Simulation summary

Q: What does r2SCAN give for TbMgNi [Cmcm]?
A: The unit cell volume (12 atoms) is 253.8 Å³.

Task: estimate the r2SCAN result for orthorhombic Ba2CoO4 [Pnma, no. 62].
Answer: unit-cell volume (Z = 4) 470.1 Å³ and volume per atom 16.79 Å³

Task: estimate the PBEsol result for monoclinic HgSb2SeSCl2 [Cm, no. 8].
Answer: unit cell volume 375.9 Å³ and number of formula units Z 2

Q: What does PET-OMat-S (machine-learned potential) give for monoclinic Zr4SnSiGe2 [Cm, no. 8]?
A: The volume of the unit cell is 632.1 Å³ and the number of formula units Z is 4.

Q: What does r2SCAN give for KIn3C2 [Pmmm]?
A: The cell volume (48 atoms) is 1104 Å³.

Task: estimate the r2SCAN+U result for monoclinic TlCuFeF6 [C2, no. 5].
Answer: unit cell volume 296.3 Å³ and number of atoms in the cell 18

Q: What does r2SCAN+rVV10 give for hexagonal lithium borocarbide [P6_3/mmc, no. 194]?
A: The cell volume (6 atoms) is 45.30 Å³.

Task: estimate the MS-PBEl result for trigonal AlSiO3 [P-31m, no. 162].
Answer: cell volume (10 atoms) 109.5 Å³

Task: estimate the PET-OMat-S (machine-learned potential) result for cubic Ru3O4 [Fd-3m, no. 227].
Answer: volume of the unit cell (Z = 8) 646.2 Å³ and volume per atom 11.54 Å³

Q: What does r2SCAN give for orthorhombic PtAuSn8 [C222, no. 21]?
A: The unit cell volume is 495.2 Å³, the number of formula units Z is 2 and the volume per atom is 24.76 Å³.

Q: What does PBEsol give for monoclinic Rb2TlInO4 [P2/m, no. 10]?
A: The unit cell volume (8 atoms) is 127.8 Å³.

Task: estimate the r2SCAN+rVV10 result for cubic lithium zinc phosphide [F-43m, no. 216].
Answer: conventional cell volume 184.0 Å³ and number of atoms in the cell 12

Task: estimate the MACE-MPA-0 (machine-learned potential) result for rhombohedral iron(III) oxide [R-3c, no. 167].
Answer: unit cell volume (hexagonal axes, Z = 6) 327.4 Å³

Task: estimate the r2SCAN+rVV10 result for tetragonal Ca4Bi2O [I4/mmm, no. 139].
Answer: cell volume V (Z = 2) 365.3 Å³

Task: estimate the RPBE result for orthorhombic Sn2GeSiO8 [Cmm2, no. 35].
Answer: unit cell volume 267.1 Å³ and number of formula units Z 2

Q: What does r2SCAN give for rhombohedral CeNi2Si [R-3m, no. 166]?
A: The unit-cell volume (hexagonal axes) is 197.9 Å³ and the number of atoms in the cell is 12.

Q: What does r2SCAN+rVV10 give for Pb2(C2O4)F2 [C2/m]?
A: The cell volume is 289.2 Å³ and the number of atoms in the cell is 20.

Q: What does LDA give for C4H5NO4S [P-1]?
A: The volume of the conventional unit cell is 274.5 Å³, the number of atoms in the cell is 30 and the volume per atom is 9.150 Å³.

Q: What does r2SCAN give for Cu5Si3 [P21/m]?
A: The unit-cell volume (80 atoms) is 1054 Å³.

Task: estimate the r2SCAN result for trigonal InAlNAs [P3m1, no. 156].
Answer: volume of the conventional unit cell 75.19 Å³ and number of formula units Z 1

Task: estimate the r2SCAN result for orthorhombic LaBC7 [Cmcm, no. 63].
Answer: cell volume (Z = 4) 421.9 Å³

Q: What does PBEsol+D3(BJ) give for orthorhombic Cu2HgGeS2Te2 [Fmm2, no. 42]?
A: The unit cell volume (Z = 4) is 728.5 Å³.

Task: estimate the r2SCAN result for monoclinic LaBSe3 [P2_1/c, no. 14].
Answer: cell volume 482.2 Å³ and number of atoms in the cell 20

Q: What does r2SCAN give for monoclinic ZrTa3N6 [P2_1/m, no. 11]?
A: The cell volume V (20 atoms) is 205.0 Å³.

Q: What does r2SCAN+rVV10 give for CsCl-type CoGa?
A: The unit-cell volume (Z = 1) is 23.06 Å³.

Q: What does rVV10 give for monoclinic Y2InSbTe6 [Cm, no. 8]?
A: The volume of the unit cell (20 atoms) is 694.1 Å³.

Q: What does r2SCAN give for tetragonal SnAu2GeP4 [I-42m, no. 121]?
A: The cell volume (16 atoms) is 350.4 Å³.

Task: estimate the r2SCAN result for rhombohedral AlSiP [R3m, no. 160].
Answer: unit cell volume (hexagonal axes, Z = 6) 368.5 Å³

Q: What does r2SCAN+rVV10 give for monoclinic Ag2USe3 [P2_1/m, no. 11]?
A: The unit cell volume is 289.6 Å³ and the number of atoms in the cell is 12.

Task: estimate the r2SCAN result for cubic Ti6IrAu [Pm-3, no. 200].
Answer: volume of the conventional unit cell (Z = 1) 128.8 Å³ and volume per atom 16.10 Å³

Task: estimate the r2SCAN+rVV10 result for monoclinic CsAs4O6F [C2/m, no. 12].
Answer: volume of the conventional unit cell 422.9 Å³ and number of atoms in the cell 24

Q: What does r2SCAN+rVV10 give for rhombohedral Cu7Sn6Bi3 [R-3m, no. 166]?
A: The volume of the conventional unit cell (hexagonal axes) is 982.6 Å³, the number of formula units Z is 3 and the volume per atom is 20.47 Å³.